- CaMgMn₂O₄ in #7: derived from displacements and Berry phases for the dielectric response (r2SCAN) mean infrared-active phonon frequency 374 cm⁻¹
- HgZnBeTe₃ in #20: r2SCAN+rVV10 calculated electronic band gap 1.52 eV
- Cs₂KInAs₂ in #72: r2SCAN+rVV10 V/N 35.9 Å³ per atom
- MnRu₂As in #225: HISS lowest zone-center optical phonon frequency (negative if imaginary) 184.9 cm⁻¹
- Ce4ON3 in Cmmm: hybrid DFT (HSE06) calculated electronic band gap 0.00 eV
- In2GaN3 in P-3m1: HSE06@PBE calculated electronic band gap 1.38 eV
- Pd₃Cu₂In in #187: PET-OMat-S (machine-learned potential) V/N 15.6 Å³ per atom
- PbTi₂O₆ in #12: r2SCAN + spin-orbit coupling (remark: The undoped crystal's own electrons and holes change the coefficient by 10 μV/K or more up to 10¹⁸ per cm³ at 900 K, and the second set's often at heavier doping and lower temperature too. Those values hang on the gap, and on giving electrons and holes the same relaxation time. r2SCAN usually makes a gap too narrow. HSE06 gives these bands a gap of 2.24 eV) intrinsic conductivity normalised by the relaxation time τ at 900 K 0.0023 ×10¹⁸ per Ω m s
- TiNb₄N₅ in #12, under 3 GPa: PET-OMat-S (machine-learned potential) V/N 10.7 Å³ per atom
- RaMnO₂ in #152: r2SCAN+U conduction-band effective mass parallel to the ab plane 0.51 m_e, electron mass parallel to the c-axis 0.54 m_e
- Ba₂Mg₄ZnIn₃ in #115: DFT (r2SCAN) real part ε1 of the complex permittivity for 633 nm light -1.6, imaginary part of the relative permittivity at 633 nm 13
- Na2Ti6O13 in C2/m: DFT (r2SCAN) stiffness coefficient c44 59.9 GPa, stiffness coefficient c55 35.1 GPa, stiffness coefficient c66 9.8 GPa, stiffness coefficient c15 6.3 GPa, stiffness coefficient c25 -1.0 GPa, stiffness coefficient c35 19.9 GPa
- La₅GaSe₈ in #82: r2SCAN + spin-orbit coupling undoped a-axis Seebeck coefficient at 900 K 291 uV/K, Seebeck coefficient Sc of the undoped material at 900 K -688 uV/K
- LaPt₂Zn₃ in #191: PET-MAD-S 1.6 (machine-learned potential) E_form -0.79 eV/atom
- K2NiF4-type Ba₂ZrO₄: r2SCAN+rVV10 highest AO figure of merit for longitudinal acoustic waves 1.90 10⁻¹⁵ s³/kg, maximum n⁷p²/(ρv) for Brillouin scattering 48.9 10⁻⁹ m² s/kg, pressure coefficient of the mean refractive index 1.96 10⁻³ per GPa, maximum stress-optic constant C 4.90 per TPa
- Y₇GaS₅ in #63: DFT (r2SCAN) plasma frequency 2.62 eV, square root of the mean-square Fermi velocity 3.40 ×10⁵ m/s, λ × ρ0 26.3 ×10⁻¹⁶ Ω m², minimum plasma energy ħω_p 2.13 eV, ħω_p (max) 2.92 eV, electrical resistivity times electron mean free path (ρ·λ) for transport along the best axis 21.8 ×10⁻¹⁶ Ω m²